Task: estimate the r²SCAN with HSE06 band edges result for zirconium incorporated on the lanthanum sublattice in rhombohedral GaLaO3 (remark: further charges may be stable).
Answer: number of unpaired electrons in the +1 charge state 0.00 and number of unpaired electrons in the 0 charge state 1

Task: estimate the r²SCAN with HSE06 band edges result for Cl on O's site in beta-MgMoO4 (space group C2/m) (site 8j at 0.14 0.36 0.61).
Answer: number of unpaired electrons in the +1 charge state 0.00, number of unpaired electrons in the 0 charge state 1 and number of unpaired electrons in the -1 charge state 0.00

Task: estimate the r²SCAN with HSE06 band edges result for phosphorus incorporated on the silicon sublattice in BeNa2O4Si (space group P2_1/c, No. 14) (remark: further charges may be stable).
Answer: number of unpaired electrons in the +1 charge state 0.00 and number of unpaired electrons in the 0 charge state 1

Q: What does r²SCAN with HSE06 band edges give for a lithium self-interstitial in Li2O2Pd (space group Immm, No. 71) (remark: further charges may be stable)?
A: The number of unpaired electrons in the +1 charge state is 0.00 and the number of unpaired electrons in the 0 charge state is 1.

Task: estimate the r²SCAN with HSE06 band edges result for lithium incorporated on the calcium sublattice in CaF5In (space group C2/c, No. 15) (remark: further charges may be stable).
Answer: number of unpaired electrons in the 0 charge state 1 and number of unpaired electrons in the -1 charge state 0.00

Task: estimate the r²SCAN with HSE06 band edges result for chlorine incorporated on the carbon sublattice in B4C (space group Cm, No. 8) (site 2a at 0.57 0 0.92) (remark: further charges may be stable).
Answer: number of unpaired electrons in the +3 charge state 0.00, number of unpaired electrons in the +2 charge state 1, number of unpaired electrons in the +1 charge state 0.00, number of unpaired electrons in the 0 charge state 1 and number of unpaired electrons in the -2 charge state 1

Q: What does r²SCAN with HSE06 band edges give for K on Ba's site in Ba2MgMoO6 (space group Fm-3m)?
A: The number of unpaired electrons in the +1 charge state is 0.00, the number of unpaired electrons in the 0 charge state is 1 and the number of unpaired electrons in the -1 charge state is 0.00.

Task: estimate the r²SCAN+rVV10 with HSE06 band edges result for a vacancy on the selenium sublattice in ordered Cd0.2Zn0.8Te0.8Se0.2 (space group Imm2, No. 44).
Answer: number of unpaired electrons in the +2 charge state 0.00, number of unpaired electrons in the 0 charge state 0.00, number of unpaired electrons in the -1 charge state 1 and number of unpaired electrons in the -2 charge state 0.00